LDA gives Ga3La2Ca (P4/mmm) a unit cell volume of 143.7 Å³ and a number of formula units Z of 1.